r2SCAN meta-GGA run on A15 Nb₃Sn (Pm3̄n, cubic), neutral niobium vacancy (VNb), Nb-rich finished: unrelaxed formation energy = 2.18 eV
r2SCAN meta-GGA run on monoclinic fergusonite LuNbO₄, neutral oxygen vacancy (VO), site 8f at 0.25 0.03 0.79, O-rich finished: unrelaxed formation energy = 6.23 eV, change of net moment = 0.0 μB
r2SCAN meta-GGA run on Ca₂Si₅N₈ (Cc, monoclinic), neutral nitrogen vacancy (VN), site 4a at 0.49 0.14 0.93, N-rich finished: unrelaxed formation energy = 5.22 eV, change of net moment = 1 μB
r2SCAN+rVV10 run on Sn₃WO₆ (C2/c, monoclinic), neutral oxygen vacancy (VO), site 8f at 0.21 0.14 0.06, O-rich finished: unrelaxed formation energy = 4.59 eV, change of net moment = 0.0 μB
r2SCAN meta-GGA run on V3SiC (Cmcm), neutral C vacancy, C-rich finished: unrelaxed formation energy = 2.04 eV, change of net moment = 0.0 μB
r2SCAN meta-GGA run on Ba₂Nb₁₅O₃₂ (R3̄, rhombohedral), neutral oxygen vacancy (VO), site 6c at 0 0 0.24, O-rich finished: unrelaxed formation energy = 5.63 eV, change of net moment = 1.2 μB
r2SCAN+rVV10 run on Sc₂Te₃ (Fddd, orthorhombic), neutral tellurium vacancy (VTe), site 32h at 0.12 0.37 0.54, Te-rich finished: unrelaxed formation energy = 3.68 eV, change of net moment = 0.0 μB
r2SCAN+rVV10 run on Cs₂SnSe₂S (C2/m, monoclinic), neutral cesium vacancy (VCs), site 4i at 0.3 0 0.18, Cs-rich finished: unrelaxed formation energy = 4.50 eV, change of net moment = 0.8 μB
r2SCAN meta-GGA run on Mg₂Rh₅AlB₂ (P4/mbm, tetragonal), neutral rhodium vacancy (VRh), site 8j at 0.07 0.21 0.5, Rh-rich finished: unrelaxed formation energy = 2.72 eV, change of net moment = 0.0 μB
r2SCAN meta-GGA run on BaCo₂Ge₂ (I4/mmm, tetragonal), neutral germanium vacancy (VGe), Ge-rich finished: unrelaxed formation energy = 2.91 eV, change of net moment = 0.0 μB
r2SCAN meta-GGA run on PrNiZn (P6̄2m, hexagonal), neutral nickel vacancy (VNi), site 2d at 1/3 2/3 0.5, Ni-rich finished: unrelaxed formation energy = 0.37 eV, change of net moment without 4f moments = 0.0 μB
r2SCAN+rVV10 run on C14H13N5OZn (P-1), neutral O vacancy, O-rich finished: unrelaxed formation energy = 4.66 eV, change of net moment = 0.0 μB
r2SCAN meta-GGA run on L21 Co₂MnAl, neutral cobalt vacancy (VCo), Co-rich finished: unrelaxed formation energy = 1.79 eV, change of net moment = 2 μB
r2SCAN meta-GGA run on TiMoC₂ (R3m, rhombohedral), neutral molybdenum vacancy (VMo), Mo-rich finished: unrelaxed formation energy = 8.29 eV, change of net moment = 0.0 μB
r2SCAN meta-GGA run on LaYO₃ (Ibca, orthorhombic), neutral yttrium vacancy (VY), site 8e at 0 0.25 0.28, Y-rich finished: unrelaxed formation energy = 15.65 eV, change of net moment = 1 μB
r2SCAN meta-GGA run on Na₂Zn₂O₃ (P4₃2₁2, tetragonal), neutral zinc vacancy (VZn), Zn-rich finished: unrelaxed formation energy = 6.13 eV
r2SCAN+rVV10 run on SrSn₂O₃ (Pcca, orthorhombic), neutral strontium vacancy (VSr), Sr-rich finished: unrelaxed formation energy = 8.77 eV
r2SCAN meta-GGA run on La₂Rh₇ (R3̄m, rhombohedral), neutral rhodium vacancy (VRh), site 6c at 0 0 0.11, Rh-rich finished: unrelaxed formation energy = 1.03 eV, change of net moment = 0.0 μB
r2SCAN meta-GGA run on Zr₂N₂S (P3̄m1, trigonal), neutral nitrogen vacancy (VN), N-rich finished: unrelaxed formation energy = 3.39 eV
r2SCAN meta-GGA run on Pt₂Si₃ (P6₃/mmc, hexagonal), neutral silicon vacancy (VSi), site 4f at 1/3 2/3 0.56, Si-rich finished: unrelaxed formation energy = 1.16 eV, change of net moment = 0.0 μB
r2SCAN meta-GGA run on CaRu₂As₂ (I4/mmm, tetragonal), neutral ruthenium vacancy (VRu), Ru-rich finished: unrelaxed formation energy = 1.09 eV, change of net moment = 0.0 μB
r2SCAN meta-GGA run on stannite-type CuZn₂GaS₄, neutral copper vacancy (VCu), Cu-rich finished: unrelaxed formation energy = 1.09 eV
r2SCAN meta-GGA run on LaCo₄B (P6/mmm, hexagonal), neutral cobalt vacancy (VCo), site 2c at 1/3 2/3 0, Co-rich finished: unrelaxed formation energy = 1.28 eV
r2SCAN+rVV10 run on BiIn₂S₄ (P4/nnc, tetragonal), neutral bismuth vacancy (VBi), Bi-rich finished: unrelaxed formation energy = 4.20 eV